NaAlTe2 (I-42d) / r²SCAN+rVV10 / unit-cell volume: 530.1 Å³ / number of atoms in the cell: 16 / volume per atom: 33.13 Å³
Mg3Sc (No. 221) / PET-OMat-S (machine-learned potential) / unit-cell volume (Z = 1): 91.86 Å³
CaFeO2 (P4/mmm) / MACE-MPA-0 (machine-learned potential) / unit-cell volume: 52.08 Å³ / number of atoms in the cell: 4 / volume per atom: 13.02 Å³
Mg2Si3GeO10 (No. 2) / r²SCAN / unit-cell volume (16 atoms): 159.7 Å³